When a silver vacancy in lanthanum silver oxysulfide (space group P4/nmm) is calculated with the study of a defect (r²SCAN, against HSE06's band edges), the ΔE_f of the defect at midgap under optimal growth conditions for its formation is -0.68 eV.

When interstitial chlorine in Al7BN8 (space group Cm) is calculated with the study of a defect (r²SCAN, against HSE06's band edges), the ΔE_f of the defect at midgap under optimal growth conditions for its formation is 5.57 eV and the interstitial formation energy at mid-gap (elemental reference) is 3.93 eV.